Computed values

Task: estimate the r²SCAN result for GaZn4Au3 in P4/mmm, tetragonal.
Answer: unit cell volume 125.6 Å³ and number of formula units Z 1

Task: estimate the PBE+D3(BJ) result for Cs2ClBr in P4/mmm, tetragonal.
Answer: unit cell volume 150.4 Å³ and number of formula units Z 1

Task: estimate the PET-MAD-S 1.6 (machine-learned potential) result for SnAuLi2 in F-43m, cubic.
Answer: unit cell volume (16 atoms) 271.9 Å³ and volume per atom 17.00 Å³

Task: estimate the HSE06+D3 result for Au2V in Cmcm, orthorhombic.
Answer: unit cell volume (Z = 4) 191.5 Å³

Task: estimate the r²SCAN result for Ti6Ge2Sb in P-62m.
Answer: volume of the unit cell (Z = 1) 154.8 Å³

Task: estimate the PET-MAD-S 1.6 (machine-learned potential) result for HgCd4S4Se in R3m, rhombohedral.
Answer: cell volume V (hexagonal axes, 30 atoms) 785.9 Å³ and volume per atom 26.20 Å³

Task: estimate the r2SCANh result for Ta2Zn3O8 in C2/c, monoclinic.
Answer: volume of the conventional unit cell (52 atoms) 579.3 Å³ and volume per atom 11.14 Å³

Q: What does r2SCAN+rVV10 give for Ba2ZnZrTe5 in Cmc21?
A: The unit cell volume (36 atoms) is 1219 Å³ and the volume per atom is 33.86 Å³.